DFT results

monoclinic Ti2ZrN (space group #12); PBEsol+DMFT; largest lasting moment of a d shell in the paramagnet: 0.073 μB; largest instantaneous moment of a d shell: 1.573 μB; mass enhancement of the quasiparticles: 1.117
trigonal Ni2LaMgAs2 (space group #164); PBEsol+DMFT; largest lasting moment of a d shell in the paramagnet: 0.073 μB; largest instantaneous moment of a d shell: 0.940 μB; mass enhancement of the quasiparticles: 1.255